DFT results

orthorhombic germanium oxide in Ama2 by DFT-PBEsol (remark: doubtful: two programs disagree under PBEsol) → linear CTE α_avg (300 K) 4.191 ppm/K [experiment: GeO2 (amorphous): linear thermal expansion coefficient 6.9 10⁻⁶/K (298 K)]